DFT results

According to DFT-r2SCAN, cobalt diantimonide (I4/mcm) has a ρ_calc of 8.745 g cm⁻³, a mean nearest-neighbor separation of 2.755 Å, a cell parameter a of 6.337 Å, a c of 5.720 Å and a ⟨d⟩ from the Co site to its 10 NNs of 2.776 Å. When CoSb2 (P21/c) is measured, the density is 8.34 g/cm³ (300 K).
According to DFT-r2SCAN, Mn14FeCo (P4/mmm) has a magnetic moment of 0.6 μB/atom.
At the DFT-HSE06 level, the hafnium–hafnium complex (Hf_Al–Hf_Al) in wurtzite aluminium nitride (P6_3mc) shows a binding energy for Hf_Al (q = +1) + Hf_Al (q = +1) -> (Hf_Al-Hf_Al) (q = +2) (energy released on pairing) of -0.56 eV, a binding energy for Hf_Al (q = 0) + Hf_Al (q = +1) -> (Hf_Al-Hf_Al) (q = +1) (energy released on pairing) of 0.78 eV, a binding energy for Hf_Al (q = 0) + Hf_Al (q = 0) -> (Hf_Al-Hf_Al) (q = 0) (energy released on pairing) of 1.31 eV, a binding energy for Hf_Al (q = -1) + Hf_Al (q = 0) -> (Hf_Al-Hf_Al) (q = -1) (energy released on pairing) of 1.72 eV and a binding energy for Hf_Al (q = -1) + Hf_Al (q = -1) -> (Hf_Al-Hf_Al) (q = -2) (energy released on pairing) of 1.63 eV.
At the r²SCAN+rVV10 shifted to the HSE06 gap level, K3ScTe3 (C2/m) shows a refractive index n (λ → ∞) of 2.07, an ion-clamped dielectric constant of 4.26, a n at 589 nm of 2.22, a static electronic birefringence of 0.106, a birefringence at 589 nm of 0.150 and a direct-transition absorption onset at α = 1 × 10⁴ cm⁻¹ of 3.14 eV.